DFT results

With WC, we obtain for tetragonal rutile SnO₂ a cell volume (6 atoms) of 75.51 Å³ and a volume per atom of 12.58 Å³.

With PBEsol, we obtain for the manganese tantalum sulfide Mn₂TaS₄ (C2/m) a cell volume of 214.5 Å³ and a number of atoms in the cell of 14.